{"formula": "NaCl5", "sg": "Cm", "xc": "r2SCAN+rVV10", "E above hull [meV atom⁻¹]": 76, "cohesive energy (E_coh) [eV/atom]": 2.06, "calculated density [g/cm3]": 2.09}
{"formula": "GeSeS", "sg": "P21/c", "experiment": "GeSeS (β): density = 3.6 g/cm³ (phase obtained by shock compression)", "xc": "r2SCAN+rVV10", "E above hull [meV atom⁻¹]": 7, "cohesive energy (E_coh) [eV/atom]": 3.62, "calculated density [g/cm3]": 3.95}
{"formula": "Ba2N2Te", "sg": "C2/c", "xc": "r2SCAN+rVV10", "E above hull [meV atom⁻¹]": 78, "cohesive energy (E_coh) [eV/atom]": 4.53, "calculated density [g/cm3]": 5.11, "ΔHf (incl. SOC) [eV/atom]": -1.220}
{"formula": "CsNaFe9(PO4)6F2", "sg": "P-1", "xc": "r2SCAN+U", "E above hull [meV atom⁻¹]": 2, "calculated density [g/cm3]": 4.01}
{"formula": "BaCaAuSb", "sg": "F-43m", "xc": "r2SCAN+rVV10", "E above hull [meV atom⁻¹]": 87, "cohesive energy (E_coh) [eV/atom]": 3.76, "calculated density [g/cm3]": 6.79, "ΔHf (incl. SOC) [eV/atom]": -0.984}
{"formula": "LiHgNpCl6", "sg": "P312", "xc": "r2SCAN+rVV10", "E above hull [meV atom⁻¹]": 92, "cohesive energy (E_coh) [eV/atom]": 3.47, "calculated density [g/cm3]": 4.83, "ΔHf (incl. SOC) [eV/atom]": -1.738}
{"formula": "K4Sc3PaTe8", "sg": "R-3m", "xc": "r2SCAN+rVV10", "E above hull [meV atom⁻¹]": 18, "cohesive energy (E_coh) [eV/atom]": 4.09, "calculated density [g/cm3]": 4.85, "ΔHf (incl. SOC) [eV/atom]": -1.379}
{"formula": "α-Se2Br2", "xc": "r2SCAN+rVV10", "E above hull [meV atom⁻¹]": 1, "cohesive energy (E_coh) [eV/atom]": 2.19, "calculated density [g/cm3]": 4.41}
{"formula": "C19H16CrO3Si", "sg": "P-1", "xc": "r2SCAN+rVV10", "E above hull [meV atom⁻¹]": 338, "cohesive energy (E_coh) [eV/atom]": 5.15, "calculated density [g/cm3]": 1.46}
{"formula": "CaZnCoF6", "sg": "P-31c", "xc": "r2SCAN+U", "E above hull [meV atom⁻¹]": 22, "calculated density [g/cm3]": 3.95}
{"formula": "Ho2CrS4", "sg": "Pca21", "xc": "r2SCAN", "remark": "4f levels left out", "E above hull [meV atom⁻¹]": 24, "calculated density [g/cm3]": 5.77, "μ_net without 4f moments [μB per formula unit]": 0.00}
{"formula": "CsTl2FeCl5", "sg": "I4/mcm", "xc": "r2SCAN+U+rVV10", "E above hull [meV atom⁻¹]": 24, "calculated density [g/cm3]": 4.89, "ΔHf (incl. SOC) [eV/atom]": -1.412}
{"formula": "BaFeO3", "sg": "Cmcm", "experiment": "BaFeO3 (perovskite type): density = 6.303 g/cm³ (X-ray cell volume)", "xc": "r2SCAN+U", "E above hull [meV atom⁻¹]": 88, "calculated density [g/cm3]": 5.94}
{"formula": "Ag3(AsO4)2", "sg": "P21/c", "xc": "r2SCAN", "E above hull [meV atom⁻¹]": 40, "cohesive energy (E_coh) [eV/atom]": 3.62, "calculated density [g/cm3]": 5.67}
{"formula": "C14H15BrClN3O3", "sg": "P-1", "xc": "r2SCAN+rVV10", "E above hull [meV atom⁻¹]": 312, "cohesive energy (E_coh) [eV/atom]": 4.74, "calculated density [g/cm3]": 1.77}
{"formula": "Ba2La4Ti5O18", "sg": "R3m", "xc": "r2SCAN", "E above hull [meV atom⁻¹]": 54, "cohesive energy (E_coh) [eV/atom]": 6.77, "calculated density [g/cm3]": 6.24}
{"formula": "PdSO4", "sg": "Cc", "xc": "r2SCAN+rVV10", "E above hull [meV atom⁻¹]": 29, "cohesive energy (E_coh) [eV/atom]": 4.22, "calculated density [g/cm3]": 4.15}
{"formula": "Tl2NpTa3O12", "sg": "R-3m", "xc": "r2SCAN", "E above hull [meV atom⁻¹]": 70, "cohesive energy (E_coh) [eV/atom]": 6.30, "calculated density [g/cm3]": 7.76, "ΔHf (incl. SOC) [eV/atom]": -2.607}
{"formula": "NiTiWO6", "sg": "P-31c", "xc": "r2SCAN+U", "E above hull [meV atom⁻¹]": 91, "calculated density [g/cm3]": 6.63}
{"formula": "Sr4CoRuO8", "sg": "Cmmm", "xc": "r2SCAN+U", "E above hull [meV atom⁻¹]": 0.0, "calculated density [g/cm3]": 5.53}
{"formula": "Ba3ThTe7", "sg": "Imm2", "xc": "r2SCAN+rVV10", "E above hull [meV atom⁻¹]": 27, "cohesive energy (E_coh) [eV/atom]": 4.34, "calculated density [g/cm3]": 6.05, "ΔHf (incl. SOC) [eV/atom]": -1.555}
{"formula": "CaTaSbO6", "sg": "P-31c", "xc": "r2SCAN", "E above hull [meV atom⁻¹]": 63, "cohesive energy (E_coh) [eV/atom]": 5.91, "calculated density [g/cm3]": 6.05, "ΔHf (incl. SOC) [eV/atom]": -2.612}
{"formula": "Ba5SiO4Cl6", "sg": "C2/c", "xc": "r2SCAN", "E above hull [meV atom⁻¹]": 0.0, "cohesive energy (E_coh) [eV/atom]": 5.22, "calculated density [g/cm3]": 4.12}
{"formula": "Ba10LaBi9O30", "sg": "P-1", "xc": "r2SCAN", "E above hull [meV atom⁻¹]": 0.0, "cohesive energy (E_coh) [eV/atom]": 4.72, "calculated density [g/cm3]": 7.72, "ΔHf (incl. SOC) [eV/atom]": -2.030}
{"formula": "Ba2AcSbO6", "sg": "C2/m", "xc": "r2SCAN", "E above hull [meV atom⁻¹]": 0.0, "cohesive energy (E_coh) [eV/atom]": 5.53, "calculated density [g/cm3]": 7.12, "ΔHf (incl. SOC) [eV/atom]": -2.808}
{"formula": "PaZrMoO6", "sg": "P-31c", "xc": "r2SCAN+U", "E above hull [meV atom⁻¹]": 173, "calculated density [g/cm3]": 7.18, "ΔHf (incl. SOC) [eV/atom]": -3.192}
{"formula": "LiCuO2", "sg": "C2/m", "xc": "r2SCAN", "E above hull [meV atom⁻¹]": 26, "cohesive energy (E_coh) [eV/atom]": 4.04, "calculated density [g/cm3]": 4.58}
{"formula": "Fe3(PO4)2·4H2O", "sg": "P21/c", "experiment": "density = 3.19 g/cm³ (ludlamite)", "xc": "r2SCAN+U", "E above hull [meV atom⁻¹]": 0.0, "calculated density [g/cm3]": 3.17}
{"formula": "KScGeS4", "sg": "P21/m", "xc": "r2SCAN+rVV10", "E above hull [meV atom⁻¹]": 43, "cohesive energy (E_coh) [eV/atom]": 4.40, "calculated density [g/cm3]": 2.86}
{"formula": "RbCeSnSe3", "sg": "P21/m", "xc": "r2SCAN+rVV10", "E above hull [meV atom⁻¹]": 44, "cohesive energy (E_coh) [eV/atom]": 4.25, "calculated density [g/cm3]": 4.67, "ΔHf (incl. SOC) [eV/atom]": -1.456}
{"formula": "Na2SnSi2O7", "sg": "P-1", "xc": "r2SCAN", "E above hull [meV atom⁻¹]": 0.0, "cohesive energy (E_coh) [eV/atom]": 5.41, "calculated density [g/cm3]": 3.87, "ΔHf (incl. SOC) [eV/atom]": -2.523}
{"formula": "Li3CoCr3O8", "sg": "R-3m", "xc": "r2SCAN+U", "E above hull [meV atom⁻¹]": 52, "calculated density [g/cm3]": 4.39}